Formula & Symmetry & Case & Functional & E_form [eV atom⁻¹] \\
\hline
TaAu & Pm-3m & 1/1 superlattice & r2SCAN & 0.22 \\